DFT results

| compound | symmetry | system | functional | remark | result |
|---|---|---|---|---|---|
| Al₂MgSe₂Te₂ | C2 | p-type carriers | HSE06 + SOC | - | Seebeck coefficient at 900 K (doping 1e+18 per cm³) 727 μV/K; Seebeck coefficient at 900 K (doping 1e+19 per cm³) 529 μV/K; Seebeck coefficient at 900 K (doping 1e+20 per cm³) 333 μV/K; Seebeck coefficient at 900 K (doping 1e+21 per cm³) 142 μV/K |
| InNaSe₂ | R3̄m | negative charge carriers (e⁻) | r2SCAN + SOC | - | Seebeck coefficient at 900 K (doping 1e+18 per cm³) -615 μV/K; Seebeck coefficient at 900 K (doping 1e+19 per cm³) -418 μV/K; Seebeck coefficient at 900 K (doping 1e+20 per cm³) -228 μV/K; Seebeck coefficient at 900 K (doping 1e+21 per cm³) -83 μV/K |
| Na₂O₄S | Cmcm | p-type carriers | r2SCAN + SOC | - | Seebeck coefficient at 900 K (doping 1e+18 per cm³) 814 μV/K; Seebeck coefficient at 900 K (doping 1e+19 per cm³) 616 μV/K; Seebeck coefficient at 900 K (doping 1e+20 per cm³) 418 μV/K; Seebeck coefficient at 900 K (doping 1e+21 per cm³) 226 μV/K |
| BaCa₂S₃ | P3̄m1 | p-type carriers | HSE06 + SOC | - | Seebeck coefficient at 900 K (doping 1e+18 per cm³) 697 μV/K; Seebeck coefficient at 900 K (doping 1e+19 per cm³) 499 μV/K; Seebeck coefficient at 900 K (doping 1e+20 per cm³) 307 μV/K; Seebeck coefficient at 900 K (doping 1e+21 per cm³) 145 μV/K |
| Sn3(PO4)F3 | R3 | electrons | HSE06 + SOC | - | Seebeck coefficient at 900 K (doping 1e+18 per cm³) -791 μV/K; Seebeck coefficient at 900 K (doping 1e+19 per cm³) -593 μV/K; Seebeck coefficient at 900 K (doping 1e+20 per cm³) -395 μV/K; Seebeck coefficient at 900 K (doping 1e+21 per cm³) -196 μV/K |
| Al₂Ge₄Sr₃ | C2/m | p-type carriers | r2SCAN + SOC | The undoped crystal's own electrons and holes change the coefficient by 10 μV/K or more up to 10¹⁹ per cm³ at 300 K, up to 10²⁰ at 600 K and up to 10²⁰ at 900 K, and the second set's often at heavier doping and lower temperature too. Those values, of which some even have their sign reversed, hang on the overlap, and on giving electrons and holes the same relaxation time. r2SCAN can close a real gap. HSE06 gives these bands no gap | Seebeck coefficient at 900 K (doping 1e+18 per cm³) -15 μV/K; Seebeck coefficient at 900 K (doping 1e+19 per cm³) -6 μV/K; Seebeck coefficient at 900 K (doping 1e+20 per cm³) 68 μV/K; Seebeck coefficient at 900 K (doping 1e+21 per cm³) 79 μV/K |
| Ag₂MgSnTe₄ | I4̄ | p-type carriers | r2SCAN + SOC | The undoped crystal's own electrons and holes change the coefficient by 10 μV/K or more up to 10¹⁸ per cm³ at 600 K and up to 10¹⁹ at 900 K, and the second set's often at heavier doping and lower temperature too. Those values, of which some even have their sign reversed, hang on the gap, and on giving electrons and holes the same relaxation time. r2SCAN usually makes a gap too narrow. HSE06 gives these bands a gap of 0.89 eV | Seebeck coefficient at 900 K (doping 1e+18 per cm³) -16 μV/K; Seebeck coefficient at 900 K (doping 1e+19 per cm³) 354 μV/K; Seebeck coefficient at 900 K (doping 1e+20 per cm³) 250 μV/K; Seebeck coefficient at 900 K (doping 1e+21 per cm³) 105 μV/K |
| Rb₄H₄Te₂O₁₀·10H₂O | P1̄ | negative charge carriers (e⁻) | HSE06 + SOC | - | Seebeck coefficient at 900 K (doping 1e+18 per cm³) -608 μV/K; Seebeck coefficient at 900 K (doping 1e+19 per cm³) -410 μV/K; Seebeck coefficient at 900 K (doping 1e+20 per cm³) -219 μV/K; Seebeck coefficient at 900 K (doping 1e+21 per cm³) -56 μV/K |
| AuGa5Te8 | C2 | holes | r2SCAN + SOC | The undoped crystal's own electrons and holes change the coefficient by 10 μV/K or more up to 10¹⁸ per cm³ at 300 K, up to 10¹⁹ at 600 K and up to 10²⁰ at 900 K, and the second set's often at heavier doping and lower temperature too. Those values, of which some even have their sign reversed, hang on the gap, and on giving electrons and holes the same relaxation time. r2SCAN usually makes a gap too narrow. HSE06 gives these bands a gap of 0.44 eV | Seebeck coefficient at 900 K (doping 1e+18 per cm³) -80 μV/K; Seebeck coefficient at 900 K (doping 1e+19 per cm³) -29 μV/K; Seebeck coefficient at 900 K (doping 1e+20 per cm³) 194 μV/K; Seebeck coefficient at 900 K (doping 1e+21 per cm³) 77 μV/K |
| GeAsTe3 | P-31m | holes | r2SCAN + SOC | The undoped crystal's own electrons and holes change the coefficient by 10 μV/K or more up to 10¹⁹ per cm³ at 600 K and up to 10²⁰ at 900 K, and the second set's often at heavier doping and lower temperature too. Those values, of which some even have their sign reversed, hang on the gap, and on giving electrons and holes the same relaxation time. r2SCAN usually makes a gap too narrow. HSE06 gives these bands a gap of 0.53 eV | Seebeck coefficient at 900 K (doping 1e+18 per cm³) -73 μV/K; Seebeck coefficient at 900 K (doping 1e+19 per cm³) 98 μV/K; Seebeck coefficient at 900 K (doping 1e+20 per cm³) 254 μV/K; Seebeck coefficient at 900 K (doping 1e+21 per cm³) 92 μV/K |
| Cu₂LiP₂Y | P3̄m1 | negative charge carriers (e⁻) | r2SCAN + SOC | The undoped crystal's own electrons and holes change the coefficient by 10 μV/K or more up to 10²⁰ per cm³ at 300 K, up to 10²¹ at 600 K and up to 10²¹ at 900 K, and the second set's often at heavier doping and lower temperature too. Those values hang on the overlap, and on giving electrons and holes the same relaxation time. r2SCAN can close a real gap. HSE06 gives these bands no gap | Seebeck coefficient at 900 K (doping 1e+18 per cm³) -13 μV/K; Seebeck coefficient at 900 K (doping 1e+19 per cm³) -13 μV/K; Seebeck coefficient at 900 K (doping 1e+20 per cm³) -17 μV/K; Seebeck coefficient at 900 K (doping 1e+21 per cm³) -35 μV/K |
| Cr₂H₆In₃O₁₄Rb | R3̄m | p-type carriers | r2SCAN + SOC | - | Seebeck coefficient at 900 K (doping 1e+18 per cm³) 717 μV/K; Seebeck coefficient at 900 K (doping 1e+19 per cm³) 519 μV/K; Seebeck coefficient at 900 K (doping 1e+20 per cm³) 323 μV/K; Seebeck coefficient at 900 K (doping 1e+21 per cm³) 142 μV/K |
| AgCuIn₂S₄ | I4̄ | p-type carriers | HSE06 + SOC | - | Seebeck coefficient at 900 K (doping 1e+18 per cm³) 749 μV/K; Seebeck coefficient at 900 K (doping 1e+19 per cm³) 555 μV/K; Seebeck coefficient at 900 K (doping 1e+20 per cm³) 358 μV/K; Seebeck coefficient at 900 K (doping 1e+21 per cm³) 170 μV/K |
| Ag₂S₂Sr | P3̄m1 | negative charge carriers (e⁻) | HSE06 + SOC | - | Seebeck coefficient at 900 K (doping 1e+18 per cm³) -441 μV/K; Seebeck coefficient at 900 K (doping 1e+19 per cm³) -249 μV/K; Seebeck coefficient at 900 K (doping 1e+20 per cm³) -95 μV/K |
| Rb3ZnH5 | I4/mcm | holes | r2SCAN + SOC | - | Seebeck coefficient at 900 K (doping 1e+18 per cm³) 664 μV/K; Seebeck coefficient at 900 K (doping 1e+19 per cm³) 466 μV/K; Seebeck coefficient at 900 K (doping 1e+20 per cm³) 272 μV/K; Seebeck coefficient at 900 K (doping 1e+21 per cm³) 102 μV/K |
| ZnSnO3 | R-3c | holes | r2SCAN + SOC | - | Seebeck coefficient at 900 K (doping 1e+18 per cm³) 842 μV/K; Seebeck coefficient at 900 K (doping 1e+19 per cm³) 644 μV/K; Seebeck coefficient at 900 K (doping 1e+20 per cm³) 446 μV/K; Seebeck coefficient at 900 K (doping 1e+21 per cm³) 251 μV/K |
| spinel MgGa2O4 | Fd-3m | electrons | r2SCAN + SOC | - | Seebeck coefficient at 900 K (doping 1e+18 per cm³) -486 μV/K; Seebeck coefficient at 900 K (doping 1e+19 per cm³) -290 μV/K; Seebeck coefficient at 900 K (doping 1e+20 per cm³) -119 μV/K |
| CdHg₂S₂Se | Cmc2₁ | p-type carriers | r2SCAN + SOC | The undoped crystal's own electrons and holes change the coefficient by 10 μV/K or more up to 10¹⁹ per cm³ at 600 K and up to 10²⁰ at 900 K, and the second set's often at heavier doping and lower temperature too. Those values, of which some even have their sign reversed, hang on the gap, and on giving electrons and holes the same relaxation time. r2SCAN usually makes a gap too narrow. HSE06 gives these bands a gap of 0.79 eV | Seebeck coefficient at 900 K (doping 1e+18 per cm³) -128 μV/K; Seebeck coefficient at 900 K (doping 1e+19 per cm³) 66 μV/K; Seebeck coefficient at 900 K (doping 1e+20 per cm³) 307 μV/K; Seebeck coefficient at 900 K (doping 1e+21 per cm³) 142 μV/K |
| F₁₀RbSc₃ | Pmma | negative charge carriers (e⁻) | r2SCAN + SOC | - | Seebeck coefficient at 900 K (doping 1e+18 per cm³) -815 μV/K; Seebeck coefficient at 900 K (doping 1e+19 per cm³) -616 μV/K; Seebeck coefficient at 900 K (doping 1e+20 per cm³) -418 μV/K; Seebeck coefficient at 900 K (doping 1e+21 per cm³) -222 μV/K |
| CaS₄Sr₃ | Cmmm | p-type carriers | HSE06 + SOC | - | Seebeck coefficient at 900 K (doping 1e+18 per cm³) 716 μV/K; Seebeck coefficient at 900 K (doping 1e+19 per cm³) 518 μV/K; Seebeck coefficient at 900 K (doping 1e+20 per cm³) 324 μV/K; Seebeck coefficient at 900 K (doping 1e+21 per cm³) 153 μV/K |
| C₂H₁₈N₈O₈P₂ | P1̄ | p-type carriers | HSE06 + SOC | - | Seebeck coefficient at 900 K (doping 1e+18 per cm³) 746 μV/K; Seebeck coefficient at 900 K (doping 1e+19 per cm³) 548 μV/K; Seebeck coefficient at 900 K (doping 1e+20 per cm³) 349 μV/K; Seebeck coefficient at 900 K (doping 1e+21 per cm³) 147 μV/K |
| MoO₅Sr₂ | P1 | p-type carriers | HSE06 + SOC | The holes are so heavy that they may hop rather than move in bands, which the calculation assumes | Seebeck coefficient at 900 K (doping 1e+18 per cm³) 855 μV/K; Seebeck coefficient at 900 K (doping 1e+19 per cm³) 657 μV/K; Seebeck coefficient at 900 K (doping 1e+20 per cm³) 458 μV/K; Seebeck coefficient at 900 K (doping 1e+21 per cm³) 260 μV/K |
| Ba3CrO6 | Cmc21 | holes | HSE06 + SOC | - | Seebeck coefficient at 900 K (doping 1e+18 per cm³) 740 μV/K; Seebeck coefficient at 900 K (doping 1e+19 per cm³) 542 μV/K; Seebeck coefficient at 900 K (doping 1e+20 per cm³) 342 μV/K; Seebeck coefficient at 900 K (doping 1e+21 per cm³) 138 μV/K |
| Sb₂SiTe₄ | R3̄m | negative charge carriers (e⁻) | r2SCAN + SOC | The undoped crystal's own electrons and holes change the coefficient by 10 μV/K or more up to 10¹⁹ per cm³ at 300 K, up to 10²⁰ at 600 K and up to 10²⁰ at 900 K, and the second set's often at heavier doping and lower temperature too. Those values, of which some even have their sign reversed, hang on the gap, and on giving electrons and holes the same relaxation time. r2SCAN usually makes a gap too narrow. HSE06 gives these bands a gap of 0.13 eV | Seebeck coefficient at 900 K (doping 1e+20 per cm³) -142 μV/K; Seebeck coefficient at 900 K (doping 1e+21 per cm³) -142 μV/K |
| pseudowollastonite-type BaGeO3 | C2/c | holes | HSE06 + SOC | The holes are so heavy that they may hop rather than move in bands, which the calculation assumes | Seebeck coefficient at 900 K (doping 1e+18 per cm³) 851 μV/K; Seebeck coefficient at 900 K (doping 1e+19 per cm³) 653 μV/K; Seebeck coefficient at 900 K (doping 1e+20 per cm³) 454 μV/K; Seebeck coefficient at 900 K (doping 1e+21 per cm³) 257 μV/K |
| AuCuSe₃Te | P2₁/m | p-type carriers | HSE06 + SOC | - | Seebeck coefficient at 900 K (doping 1e+19 per cm³) 180 μV/K; Seebeck coefficient at 900 K (doping 1e+20 per cm³) 211 μV/K; Seebeck coefficient at 900 K (doping 1e+21 per cm³) 106 μV/K |
| Hg₃S₂Se | Cc | negative charge carriers (e⁻) | r2SCAN + SOC | The undoped crystal's own electrons and holes change the coefficient by 10 μV/K or more up to 10¹⁸ per cm³ at 300 K, up to 10¹⁹ at 600 K and up to 10¹⁹ at 900 K, and the second set's often at heavier doping and lower temperature too. Those values hang on the overlap, and on giving electrons and holes the same relaxation time. r2SCAN can close a real gap | Seebeck coefficient at 900 K (doping 1e+18 per cm³) -34 μV/K; Seebeck coefficient at 900 K (doping 1e+19 per cm³) -55 μV/K |
| PdPtS₂ | Pmmm | p-type carriers | HSE06 + SOC | - | Seebeck coefficient at 900 K (doping 1e+18 per cm³) 538 μV/K; Seebeck coefficient at 900 K (doping 1e+19 per cm³) 538 μV/K; Seebeck coefficient at 900 K (doping 1e+20 per cm³) 346 μV/K; Seebeck coefficient at 900 K (doping 1e+21 per cm³) 171 μV/K |
| CaIn₂S₄ | Cccm | p-type carriers | r2SCAN + SOC | - | Seebeck coefficient at 900 K (doping 1e+18 per cm³) 737 μV/K; Seebeck coefficient at 900 K (doping 1e+19 per cm³) 539 μV/K; Seebeck coefficient at 900 K (doping 1e+20 per cm³) 342 μV/K; Seebeck coefficient at 900 K (doping 1e+21 per cm³) 159 μV/K |
| SnP4 | P21/c | holes | r2SCAN + SOC | The undoped crystal's own electrons and holes change the coefficient by 10 μV/K or more up to 10²⁰ per cm³ at 300 K, up to 10²⁰ at 600 K and up to 10²¹ at 900 K, and the second set's often at heavier doping and lower temperature too. Those values, of which some even have their sign reversed, hang on the overlap, and on giving electrons and holes the same relaxation time. r2SCAN can close a real gap. HSE06 gives these bands no gap | Seebeck coefficient at 900 K (doping 1e+18 per cm³) -7 μV/K; Seebeck coefficient at 900 K (doping 1e+19 per cm³) -6 μV/K; Seebeck coefficient at 900 K (doping 1e+20 per cm³) 2 μV/K; Seebeck coefficient at 900 K (doping 1e+21 per cm³) 53 μV/K |
| Ba₃O₇Sr₄ | Immm | p-type carriers | r2SCAN + SOC | - | Seebeck coefficient at 900 K (doping 1e+18 per cm³) 819 μV/K; Seebeck coefficient at 900 K (doping 1e+19 per cm³) 621 μV/K; Seebeck coefficient at 900 K (doping 1e+20 per cm³) 424 μV/K; Seebeck coefficient at 900 K (doping 1e+21 per cm³) 233 μV/K |
| brannerite-type MgV2O6 | C2/m | holes | HSE06 + SOC | - | Seebeck coefficient at 900 K (doping 1e+18 per cm³) 826 μV/K; Seebeck coefficient at 900 K (doping 1e+19 per cm³) 628 μV/K; Seebeck coefficient at 900 K (doping 1e+20 per cm³) 430 μV/K; Seebeck coefficient at 900 K (doping 1e+21 per cm³) 233 μV/K |